Calculated properties

| Crystal | Symmetry | Method | Remark | Formation energy from the elements [eV/atom] |
|---|---|---|---|---|
| CoNi3Cu2 | P3m1 | GGA-PBEsol | - | 0.0 |
| Nb5B2Sb | I4/mcm | r²SCAN | - | -0.6 |
| Ga2S2Te | I41md | r²SCAN | - | -0.7 |
| Tl3GeTe3 | R-3 | r2SCAN+rVV10 | - | -0.3 |
| Sr2CoCu | R3m | r²SCAN | doubtful: the cell isn't fully relaxed | 0.2 |
| Mn2WGe | Pmmm | r²SCAN | - | 0.1 |
| TiWTc | Cmcm | r²SCAN | - | -0.4 |
| CuAg2Zn9 | P-1 | r²SCAN | - | 0.0 |
| Zr2SiP3 | P-4m2 | HSE | doubtful: it includes the strain energy of another functional's geometry | -1.0 |
| K2PO3F (potassium monofluorophosphate) | Pnma | r²SCAN | - | -2.6 |
| AgHg2GaSe4 | I-42m | r²SCAN | - | -0.4 |
| CuInSiGeO6 | R3 | GGA-PBEsol | - | -1.6 |
| Ba2SiOSe3 | P2_1/m | HSE | - | -2.0 |
| Fe14O15 | P-1 | r2SCAN+U | - | -1.5 |
| Ba2InMnO5 | Ima2 | PBE+U | - | -2.5 |
| HgCd2S2Se | R3m | optB88-vdW | - | -0.5 |